{"formula": "cesium silver bismuth iodide Cs2AgBiI6", "sg": "No. 87", "xc": "r2SCAN meta-GGA", "unit cell volume [Å³]": 886.8, "number of formula units Z": 2}